Calculated properties

When Tb3FeAlS7 (space group P63) is calculated with DFT (r2SCAN), the vibrational free energy (50 K) is 38 meV/atom, the vibrational free energy (100 K) is 34 meV/atom, the vibrational free energy (200 K) is 18 meV/atom, the vibrational free energy (298 K) is -9 meV/atom, the vibrational free energy (600 K) is -133 meV/atom and the vibrational free energy (1000 K) is -356 meV/atom.
We ran DFT (r2SCAN) on Sr2AgCuO4 (space group P4/mmm, no. 123) and found that its vibrational free energy (50 K) is 45 meV/atom, its vibrational free energy (100 K) is 43 meV/atom, its vibrational free energy (200 K) is 29 meV/atom, its vibrational free energy (298 K) is 7 meV/atom, its vibrational free energy (600 K) is -104 meV/atom and its vibrational free energy (1000 K) is -308 meV/atom.
When CsNdS2 (space group R-3m) is calculated with r2SCAN+rVV10, the vibrational free energy (50 K) is 26 meV/atom, the vibrational free energy (100 K) is 21 meV/atom, the vibrational free energy (200 K) is -3 meV/atom, the vibrational free energy (298 K) is -38 meV/atom, the vibrational free energy (600 K) is -187 meV/atom and the vibrational free energy (1000 K) is -445 meV/atom.
We ran DFT (r2SCAN) on ScCoC2 (space group P4/nmm) and found that its vibrational free energy (50 K) is 79 meV/atom, its vibrational free energy (100 K) is 78 meV/atom, its vibrational free energy (200 K) is 72 meV/atom, its vibrational free energy (298 K) is 59 meV/atom, its vibrational free energy (600 K) is -13 meV/atom and its vibrational free energy (1000 K) is -164 meV/atom.